1. LaZrC4 (space group C2/m): PBEsol unit cell volume (12 atoms) 159.7 Å³
2. NaSCN (space group #62): HSEsol unit cell volume (Z = 4) 298.6 Å³
3. In2PBi (space group #160): PBEsol unit cell volume (hexagonal axes, 12 atoms) 372.4 Å³, volume per atom 31.04 Å³
4. Ra2BiTaO6 (space group R-3): HSE06 unit cell volume (hexagonal axes) 486.3 Å³, number of atoms in the cell 30, volume per atom 16.21 Å³